First-principles data

With r2SCAN+U, we obtain for PuLiO2 (P21/c) a unit cell volume (16 atoms) of 230.9 Å³.
With LDA, we obtain for YBi2O4Cl (P4/mmm) a unit cell volume of 126.2 Å³ and a number of atoms in the cell of 8.
With r²SCAN, we obtain for Li2Si (R-3m) a unit cell volume (hexagonal axes, Z = 6) of 301.9 Å³.
Calculations on NiRu2 (C2/c) with r2SCAN+rVV10 yield a unit cell volume (12 atoms) of 149.2 Å³ and a volume per atom of 12.43 Å³.